First-principles data

r²SCAN+rVV10 run on CaIn₂P₂(0001) grown on SrF₂(111) finished: separation work = 0.400 J m⁻², shortest interatomic distance across the interface = 3.32 Å, interfacial dipole = 0.349 eV
r2SCAN run on CoGaHfRu (F4̄3m, No. 216) finished: second-order elastic constant C11 = 342 GPa, second-order elastic constant C12 = 139 GPa, second-order elastic constant C44 = 108 GPa
r²SCAN shifted to the HSE06 gap run on S₆Sc₂Tl₃U (C2/m, No. 12) finished: long-wavelength index of refraction = 3.07, high-frequency relative permittivity = 9.42, 589 nm refractive index = 2.51, static electronic birefringence = 0.103, refractive-index anisotropy at 589 nm = 0.458, direct absorption edge (α = 1 μm⁻¹) = 1.08 eV
r2SCAN run on AlIr₅Zr₂ (Pbam, No. 55) finished: λ at the reflectance dip = 650 nm, R_min at the reflectivity dip = 50 %
MN12-SX run on C₂N₄O₄Te₃ (C2/c, No. 15), pressure: 1.5 GPa finished: calculated Eg (direct) = 1.179 eV
r²SCAN shifted to the HSE06 gap run on Cu₂SeSiTe₂ (Cmc2₁, No. 36) finished: calculated energy difference ΔE (absorption onset minus band gap) = 0.28 eV, direct absorption edge (α = 10 μm⁻¹) = 1.62 eV, optical absorption coefficient for vertical transitions at a wavelength of 589 nm = 17 per μm, ideal solar cell efficiency for a 0.5 μm thick absorber with direct absorption only = 24.3 %
r²SCAN shifted to the HSE06 gap run on CuLa₂O₁₀Ti₃ (I4̄m2, No. 119) finished: long-wavelength index of refraction = 2.16, high-frequency relative permittivity = 4.66, 589 nm refractive index = 2.22, static electronic birefringence = 0.016, refractive-index anisotropy at 589 nm = 0.027, Abbe number = 26
PBEsol run on Pb₃S₆SnZn₂ (P3m1, No. 156) finished: ρ = 6.709 g/cc, average distance from each atom to its closest neighbor = 2.708 Å, lattice constant a = 3.915 Å, ⟨d⟩ from the Zn site to its 6 NNs = 2.634 Å
r²SCAN+U run on tetragonal O₅PV₂ finished: formation energy from the elements = -2.52 eV atom⁻¹
r2SCAN run on Ba₂Si₄Zn₃ (C2/m, No. 12) finished: spectral reflectance R(λ) at 450 nm = 50 %, spectral reflectance R(λ) at 550 nm = 48 %, spectral reflectance R(λ) at 633 nm = 49 %, spectral reflectance R(λ) at 650 nm = 50 %
r²SCAN+U run on B₂NiO₆Si (R3̄, No. 148) finished: second-order elastic constant C11 = 508 GPa, second-order elastic constant C12 = 140 GPa, second-order elastic constant C13 = 91.6 GPa, second-order elastic constant C33 = 284 GPa, second-order elastic constant C44 = 85.2 GPa, second-order elastic constant C14 = 20.6 GPa
r²SCAN+rVV10 run on C₂₆H₄₈Cl₂P₂Pd (P1, No. 1) finished: ΔE(VB1–VB2) = 0.11 eV
HSE06 run on LiInRh4O8 (F-43m) finished: calculated min. direct gap = 2.35 eV, calculated fundamental gap including spin–orbit effects = 2.35 eV
r²SCAN+U and HSE06 run on GeMoO₆V (Pc, No. 7) finished: high-frequency relative permittivity = 7.47, ionic dielectric constant = 17.6, refr. index = 2.73, optical anisotropy Δn = 0.159, normal-incidence reflectivity from ε∞ = 0.216, αe = 15.0 Å³ per formula unit
r²SCAN+rVV10 run on non-crystalline silicon boron oxide (Si₀.₉₄B₀.₀₆O₁.₉₇) (remark: a learned potential made the glass; this method failed its lab check; its conductivities tend to be low) finished: AF thermal conductivity at 300 K = 0.947 W/(m K), thermal diffusivity κ/(ρc) at 300 K = 0.581 mm²/s
r²SCAN+D3(BJ) run on N₂O₂Se₃ (C2/c, No. 15) finished: lowest zone-center optical phonon frequency (negative if imaginary) = 35.52 cm^-1
r2SCAN run on Au₂In₅Sr (Immm, No. 71) finished: electric field gradient (EFG) Vzz at strontium nuclei = 5.45 ×10²¹ V/m², strontium electric field gradient (EFG) asymmetry parameter = 0.05, Sr quadrupolar coupling magnitude = 40.2 MHz, highest Sr NQR frequency = 6.70 MHz
r2SCAN run on Fe₄IrNi (P2₁/m, No. 11) finished: net spin moment = 2.15 μB per atom
r²SCAN+U run on Cu5Co13O24 (C2) finished: modulus of elasticity in shear = 88 GPa, Young's modulus = 231 GPa
r²SCAN+rVV10 run on Br₆NpPb (C2/m, No. 12) finished: calculated min. direct gap = 1.38 eV
r²SCAN+rVV10 run on Al₂BaS₂Se₂ (Cccm, No. 66), 600 K finished: grain-interior phonon thermal conductivity parallel to a at 100 nm grain size = 1.7 W/(m K), κL along b in a single 100 nm grain = 1.0 W/(m K), phonon thermal conductivity in the c direction inside one 100 nm grain = 0.70 W/(m K)
WC run on Heusler Co₂FeGe (Fm3̄m, No. 225) finished: average DOS within approximately ±0.2 eV of the Fermi level = 1.166 states/eV per atom, mean Fermi speed = 2.074 10⁵ m/s, spin polarisation of the electronic states near the Fermi level = -66.99 %, highest spin moment of any atom = 2.805 Bohr magnetons
rVV10 run on F₃SnTl (R3̄, No. 148) finished: formation energy from the elements = -2.20 eV atom⁻¹
r²SCAN+U run on MgMnV2O6 (Cm) finished: K/G = 2.62, compressional wave velocity = 7.36 km/s, shear-wave speed cs = 3.70 km/s, average acoustic velocity = 4.15 km/s, Debye characteristic temperature = 532 K, minimum lattice thermal conductivity κ_min = 1.5 W/(m K)